DFT results

Experiment gives In (I4/mmm) a C11 of 45.2 GPa (tetragonal, single crystal), a C12 of 40.06 GPa (bct, single crystal, 300 K), a C13 of 40.5 GPa (single crystal, 293 K), a C33 of 44.4 GPa (single crystal, 293 K), a C44 of 6.53 GPa (tetragonal, single crystal, 300 K, adiabatic) and a C66 of 12.2 GPa (single crystal, 293 K). We ran revPBE+D3 on face-centered tetragonal indium (remark: in the listed cell's axes, as a mean over any domains of the calculated Fm-3m structure; from a calculation that gave no moduli) and found that its elastic stiffness coefficient c11 is 52.5 GPa, its elastic stiffness coefficient c12 is 32.9 GPa, its elastic stiffness coefficient c13 is 43.5 GPa, its elastic stiffness coefficient c33 is 41.9 GPa, its elastic stiffness coefficient c44 is 9.8 GPa and its elastic stiffness coefficient c66 is -0.8 GPa.

We ran SevenNet-l3i5 (machine-learned potential) on SnIn2GeN4 (space group I-42m) (remark: doubtful: the cell is unstable against strain in DFT) and found that its elastic stiffness coefficient c11 is 133.8 GPa, its elastic stiffness coefficient c12 is 91.82 GPa, its elastic stiffness coefficient c13 is 93.04 GPa, its elastic stiffness coefficient c33 is 135.2 GPa and its elastic stiffness coefficient c44 is -29.80 GPa.

When V₂C (divanadium carbide) (space group R3̄m, #166) is calculated with PET-OMAD-S (machine-learned potential) (remark: doubtful: the cell is unstable against strain in DFT), the elastic stiffness coefficient c11 is 399.5 GPa, the elastic stiffness coefficient c12 is 99.77 GPa, the elastic stiffness coefficient c13 is 155.8 GPa, the elastic stiffness coefficient c33 is 309.6 GPa and the elastic stiffness coefficient c44 is -30.05 GPa.

When As₂Ga₃P₂Sb (space group R3m, #160) is calculated with PET-OMAD-S (machine-learned potential), the elastic stiffness coefficient c11 is 79.29 GPa, the elastic stiffness coefficient c12 is 61.77 GPa, the elastic stiffness coefficient c13 is 28.04 GPa, the elastic stiffness coefficient c33 is 107.8 GPa and the elastic stiffness coefficient c44 is -147.5 GPa.

When H₂Mg₇O₁₆Si₄ (space group C2, #5) is calculated with B3LYP (remark: in the model cell's axes, which needn't be the real crystal's), the elastic stiffness coefficient c11 is 249 GPa, the elastic stiffness coefficient c12 is 60.2 GPa, the elastic stiffness coefficient c13 is 80.7 GPa, the elastic stiffness coefficient c33 is 280 GPa, the elastic stiffness coefficient c44 is 85.8 GPa and the elastic stiffness coefficient c66 is 82.8 GPa.

We ran PET-OMat-S (machine-learned potential) on LuAlSn (space group P-6m2) and found that its elastic stiffness coefficient c11 is 82.00 GPa, its elastic stiffness coefficient c12 is 83.47 GPa, its elastic stiffness coefficient c13 is 48.32 GPa, its elastic stiffness coefficient c33 is 104.8 GPa and its elastic stiffness coefficient c44 is 35.38 GPa.

We ran GGA-PBEsol on Ga₂MoTa₂V (space group P4̄m2, #115) (remark: doubtful: the cell is unstable against strain in DFT) and found that its elastic stiffness coefficient c11 is 238.3 GPa, its elastic stiffness coefficient c12 is 255.1 GPa, its elastic stiffness coefficient c13 is 121.5 GPa, its elastic stiffness coefficient c33 is 371.0 GPa and its elastic stiffness coefficient c44 is 49.47 GPa.

When Ni (nickel) (space group Pm3̄n, #223) is calculated with HSE (remark: doubtful: the cell is unstable against strain in DFT), the elastic stiffness coefficient c11 is 406.5 GPa, the elastic stiffness coefficient c12 is 79.18 GPa and the elastic stiffness coefficient c44 is -82.20 GPa.